DFT results

A Pt-on-Ba antisite in Ba4PtTi2O10 (Cmce, No. 64) (8f site, fractional coordinates 0, 0.23, 0.1) was studied in HSE, where its (+/0) CTL above the VBM equals 0.90 eV, its (+/0) CTL below the CBM equals 2.80 eV, its (0/2-) CTL above the VBM equals 2.25 eV and its (0/2-) CTL below the CBM equals 1.45 eV. Within PBE0, a complex of a N vacancy and substitutional Al on the B site in hexagonal boron nitride (remark: Al_B–v_N(-1) has rearranged away from the named sites) is found to have a (0/-) CTL above the VBM of 4.36 eV. Within HSE, substitutional Zr on the Y site in Gd2S3-type yttria (Wyckoff site 4c, atomic coordinates 0.26, 0.25, 0.95) (remark: further charges may be stable) is found to have a (+/0) CTL above the VBM of 4.26 eV and a (+/0) CTL below the CBM of 0.02 eV. Cr on Sc's site in ScAlO3 perovskite (Pnma) was studied in r2SCAN with HSE06 band edges, where its (0/-) CTL above the VBM equals 4.30 eV, its (0/-) CTL below the CBM equals 2.27 eV, its (-/2-) CTL above the VBM equals 5.94 eV and its (-/2-) CTL below the CBM equals 0.63 eV. An Y-on-Ta antisite in M-yttrium tantalate (C2/c, No. 15) was studied in HSE (remark: further charges may be stable), where its (0/-) CTL above the VBM equals 0.76 eV, its (0/-) CTL below the CBM equals 4.96 eV, its (-/2-) CTL above the VBM equals 1.33 eV and its (-/2-) CTL below the CBM equals 4.39 eV. Within r2SCAN with HSE06 band edges, V on Mg's site in Cu2MgSiSe2S2 (Fmm2) (remark: further charges may be stable) is found to have a (+/0) CTL above the VBM of 0.64 eV, a (+/0) CTL below the CBM of 1.77 eV, a (0/-) CTL above the VBM of 2.39 eV and a (0/-) CTL below the CBM of 0.01 eV. A complex of substitutional Mg on the Hf site and substitutional F on the O site in hafnia (HfO2) (Pca2_1, No. 29) was studied in PBE0 (remark: the host may rearrange around F_O–Mg_Hf(+1)), where its (+/-) CTL above the VBM equals 1.40 eV. Interstitial As in SrCuAs (P6_3/mmc, No. 194) was studied in r2SCAN with HSE06 band edges (remark: further charges may be stable), where its (0/-) CTL above the VBM equals 0.01 eV and its (0/-) CTL below the CBM equals 0.53 eV. Within r2SCAN+rVV10 with HSE06 band edges, an Ag vacancy in AgP15 (P-1, No. 2) is found to have a (0/-) CTL above the VBM of 0.12 eV and a (0/-) CTL below the CBM of 1.52 eV. Interstitial H in Li4GeO4 (Cmcm) was studied in HSE, where its (+/-) CTL above the VBM equals 4.54 eV and its (+/-) CTL below the CBM equals 1.65 eV. Substitutional Li on the Cd site in Mg2CdZnO4 (I-42m, No. 121) was studied in HSE (remark: further charges may be stable), where its (0/-) CTL above the VBM equals 0.72 eV and its (0/-) CTL below the CBM equals 2.26 eV. A complex of H in an interstitial position and substitutional Sr on the La site in A-lanthana was studied in PBE0 (remark: the host may rearrange around Sr_La–H_i(+1)), where its (+/0) CTL above the VBM equals 0.97 eV.